Q: What does r2SCAN+rVV10 give for AgSe (C2/m, no. 12)?
A: The volume of the unit cell is 169.9 Å³ and the number of atoms in the cell is 8.

Task: estimate the r2SCAN result for Sr2CeO4 (Pbam).
Answer: volume of the unit cell (14 atoms) 228.8 Å³ and volume per atom 16.34 Å³

Q: What does r2SCAN give for CaCd₂F₆ (Immm, no. 71)?
A: The volume of the unit cell (18 atoms) is 237.1 Å³.

Q: What does r2SCAN give for Y₄Cu₅Ge₃ (P6̄m2, no. 187)?
A: The volume of the unit cell (Z = 1) is 227.2 Å³ and the volume per atom is 18.93 Å³.

Q: What does PBE give for Zn2SSe (Pmc21)?
A: The volume of the unit cell is 174.9 Å³ and the number of atoms in the cell is 8.

Q: What does r2SCAN give for Sn5S2Se2Te (R3m)?
A: The volume of the unit cell (hexagonal axes, 30 atoms) is 830.8 Å³.

Task: estimate the r2SCAN result for Sc3In3TeO12 (R3).
Answer: volume of the unit cell (hexagonal axes) 676.0 Å³, number of atoms in the cell 57 and volume per atom 11.86 Å³

Q: What does PBEsol give for Rb₂TiCl₂Br₄ (C2/m, no. 12)?
A: The volume of the unit cell is 534.8 Å³ and the number of atoms in the cell is 18.

Q: What does r2SCAN give for Cu₄MnSe₄ (C2/m, no. 12)?
A: The volume of the unit cell (18 atoms) is 328.7 Å³.

Task: estimate the r2SCAN result for YCuIn₂ (I4/mmm, no. 139).
Answer: volume of the unit cell 341.9 Å³ and number of formula units Z 4

Q: What does r2SCAN give for Rb₃MoO₃F₃ (R3, no. 146)?
A: The volume of the unit cell (hexagonal axes) is 569.4 Å³ and the number of formula units Z is 3.

Task: estimate the HSE06 result for Rb₃In₂I₅ (C2/m, no. 12).
Answer: volume of the unit cell (Z = 2) 967.1 Å³